Calculated properties

| formula | space group | functional | result |
|---|---|---|---|
| orthorhombic GaAlPAs | Pmm2 | PBEsol+D3(BJ) | volume of the unit cell 84.79 Å³; number of formula units Z 1 |
| monoclinic LaBi3Fe4O12 | Pm | PBE+U | volume of the unit cell (Z = 1) 247.4 Å³; volume per atom 12.37 Å³ |